Simulation summary

- ordered LiMg$_{0.5}$Cd$_{0.5}$ (space group Fm-3m): DFT-r2SCAN electron-phonon coupling constant λ 0.407, electrons' mean free path at 300 K 12.79 nm
- ordered Zr$_{0.25}$Ti$_{0.75}$Ag (space group P4mm): DFT-PBEsol (remark: doubtful) electron-phonon coupling constant λ 0.247
- Ti3VCN (space group Imm2): DFT-r2SCAN electron-phonon coupling constant λ 0.309, electrons' mean free path at 300 K 5.005 nm